Calculated properties

crystal	symmetry	system	measured	theory	remark	result
SnHf$_2$MoS$_8$	C2/m	neutral Sn$_{Hf}$ defect, relative to the pure elements, supercell of 24 atoms	-	r2SCAN	-	formation energy E$_f$ 3.99 eV
CsMnAs	P4/nmm	-	-	r²SCAN+D3(BJ)	not the ground state; doubtful: it relaxed to a cell whose proportions differ from the given one's by over 8%	lowest Γ-point phonon frequency excluding acoustic modes (imaginary reported as negative) 44.32 cm-1
YHf$_2$N$_3$	P$\bar{3}$m1	+2% [0001] uniaxial strain, lateral dimensions fixed	-	LDA	-	D(E) averaged from about 0.2 eV below to about 0.2 eV above E$_F$ 0.264 states/eV per atom
austenitic Ni$_2$MnGa	-	-	saturation moment per atom = 1.05 μB	r²SCAN0	-	total magnetic moment per atom 1.50 μB per atom
SbLaO3	R3m	-	-	HSE06	doubtful	harmonic mean of the directional hole effective masses 3.195 m0
monolayer antimonene on V(100)	-	-	-	r²SCAN+rVV10	the sheet didn't stay whole	unrelaxed interfacial cleavage energy 3.687 J m⁻²; interlayer spacing at the contact 1.955 Å; work function Φ of the contact 3.965 eV; VL shift on addition of the two-dimensional layer 0.529 eV
GaSI	Pmn2$_1$	-	-	HSE06+D3(BJ)	-	V/N 28.0 A^3/atom
Ba$_3$Hf$_2$O$_7$	I4/mmm	electrons as charge carriers	-	HSE06 + SOC	-	thermoelectric power (TEP) at 900 K with doping of 1e+18 per cubic centimetre -696 uV/K; thermoelectric power (TEP) at 900 K with doping of 1e+19 per cubic centimetre -498 uV/K; thermoelectric power (TEP) at 900 K with doping of 1e+20 per cubic centimetre -305 uV/K; thermoelectric power (TEP) at 900 K with doping of 1e+21 per cubic centimetre -129 uV/K
Ru$_2$CoAl$_4$	R$\bar{3}$m	-	-	r2SCAN	-	bulk modulus B$_0$ 168 GPa
Zn$_2$Ga$_8$Al	C2/m	-	-	r2SCAN	-	absolute value of the nuclear quadrupole coupling constant of aluminum 1.94 MHz; highest ν$_{NQR}$(Al) 0.549 MHz
MgNbO$_3$F	C2/m	-	-	r2SCAN	-	electric field gradient V$_{zz}$ at Mg -0.85 ×10²¹ V/m²; EFG asymmetry (Mg) 0.07; absolute value of the nuclear quadrupole coupling constant of magnesium 4.10 MHz; highest ν$_{NQR}$(Mg) 1.23 MHz; electric field gradient V$_{zz}$ at Nb 4.96 ×10²¹ V/m²; EFG asymmetry (Nb) 0.67
CrIr$_2$	Cm	-	-	PBEsol	-	length of lattice vector a 9.648 Å; lattice constant b 2.680 Å; unit cell dimension c 6.287 Å; mass density 18.35 g cm⁻³; mean NN distance 2.563 Å; interaxial angle β in the conventional cell 103.7 degrees
Rb$_3$HgGe$_2$Br$_9$	P$\bar{3}$m1	-	-	r²SCAN+rVV10	-	m$_e$* in the ab plane 0.24 m0; electron effective mass along c 0.12 m0
Ca$_2$Zn$_6$In	P$\bar{3}$m1	-	-	r2SCAN	-	ω$_p$ 5.16 eV; square root of the mean-square Fermi velocity 7.76 ×10⁵ m/s; λ × ρ$_0$ 15.7 ×10⁻¹⁶ Ω m²; min. plasma freq. 5.07 eV; maximum plasma frequency 5.33 eV; ρ × λ (best axis) 14.2 ×10⁻¹⁶ Ω m²
cubic FeNi$_3$(110)/β-Ta$_2$N(10$\bar{1}$0)	-	-	-	r²SCAN+rVV10	-	ideal work of separation 4.20 J m⁻²; shortest interatomic distance across the interface 1.90 Å; CPD 0.19 eV
LiBaN	P4$_2$/mmc	-	-	HSE06	doubtful	calculated bandgap 0.32 eV
MgPt$_9$Ga$_2$	P4/mmm	-	-	r2SCAN	-	CIELAB lightness L* 83; CIELAB a* -4; colour coordinate b* -2; chroma in the CIE L*a*b* colour space 4
InGa7N8	Cm	N 1s core level	-	HSE06	-	E$_B$ measured from E$_{VBM}$ 394.65 eV
Ca$_3$RuO$_6$	R$\bar{3}$	-	-	r2SCAN	may be too low, without LO-TO splitting	ω$_{max}$ 710 cm-1
AgS$_2$Cl	C2/m	-	-	r²SCAN+rVV10	-	CBM effective mass 0.37 m0
C7H6ClN5Zn	Cc	-	-	r²SCAN+rVV10	-	H 1s orbital occupancy per atom 0.7; occupied H 1s band center relative to the valence band maximum -5.39 eV; Cl 3p orbital occupancy per atom 5.7; occupied Cl 3p band center relative to the valence band maximum -0.96 eV
La6AlSb2	P-62m	-	-	r²SCAN+rVV10	-	shear modulus 24.7 GPa; E 63.1 GPa; Poisson coefficient 0.28; mass density 6.11 g cm⁻³; incompressibility K 47.1 GPa; universal anisotropy index A^U 0.12
Mg$_4$VO$_5$	P$\bar{3}$m1	temperature: 300	-	r²SCAN+U	without scattering by spins	average κ$_L$ at 300 K without isotope scattering (r2SCAN+U, phonon BTE) 29.19 W m⁻¹ K⁻¹
RbNaVI$_6$	P312	-	-	r²SCAN+U+rVV10	-	magnitude of m$_s$(V) with SOC 1.56 Bohr magnetons